Simulation summary

Within r2SCAN+SOC, K₂PdCl₄ (#123) is found to have an undoped Seebeck coefficient α at 900 K (scattering rate ∝ DOS) of -884 μV/K.
Within r2SCAN+rVV10, Rb₂HfAs₂S₆ (#147) is found to have a first-neighbor distance r(As–S) of 2.27 Å, a first-neighbor distance r(Hf–S) of 2.55 Å and a first-neighbor distance r(Rb–S) of 3.31 Å.
Within r2SCAN with HSE06 band edges, Mg incorporated on the Cu sublattice (Mg(Cu)) in CuHg₂AlS₄ (#82) (under the most favorable growth conditions for the defect) is found to have a defect formation energy ΔH_D,q (q = +1, E_F = E_V) of -0.74 eV and a defect formation energy ΔH_D,q (q = 0, E_F = E_V) of 0.58 eV.
Fe₂NiPt (#139) was studied in DFT (r2SCAN), where its d ln μ/d ln V of the magnetic moment μ equals 0.60 and its bulk modulus −V(∂P/∂V) equals 195 GPa.
A self-trapped hole in BaCuScTe₂Se (#63) was studied in r2SCAN+rVV10 (remark: no self-trapped carrier was found), where its energy gain upon self-trapping equals 0.00 eV.
Ba9Ca17PdO27 (P3m1) was studied in r2SCAN0 (remark: the magnetic order is undecided), where its net spin moment equals 0.04 μB/atom.
Within DFT (r2SCAN), andalusite (Al₂SiO₅) is found to have a dE_g/dT due to thermal expansion at 300 K of -0.06 meV/K, a zero-point lattice expansion (ZPLE) contribution to the band gap ZPR of -38 meV and a thermal expansion contribution to the band gap renormalization at 300 K (including zero-point expansion) of -45 meV.
Within r2SCAN+rVV10, alpha-Bi is found to have a cell parameter a of 4.520 Å and a lattice constant c of 12.042 Å. Experimentally, Bi (R-3m) has a = 4.546, c = 11.862 Å (rhombohedral, 298 K).
TiRh₇ (#225) (biaxially strained by +1% in the (001) plane) was studied in DFT (r2SCAN), where its density of electronic states g(E) within roughly 0.2 eV on either side of the Fermi level equals 0.858 states/eV per atom, its energy relative to the unstrained structure equals 3.616 meV/atom and its mean in-plane normal stress in the tension-positive convention equals 4.090 GPa.
Within r2SCAN+U, defect pyrochlore RbFe₂F₆ is found to have a bulk modulus B_0 of 41 GPa.
the PdH/β-Ga₂O₃(001) metal-semiconductor junction was studied in r2SCAN with HSE06 band edges (remark: this method failed its lab check), where its Schottky barrier Φ_n equals 0.73 eV and its Schottky barrier Φ_p equals 3.46 eV.
IrRhCdPb (#216) (at the lattice parameters of IrRhCdGa) was studied in hybrid DFT (HSE06), where its lowest zone-center optical phonon frequency (negative if imaginary) equals 156.2 1/cm.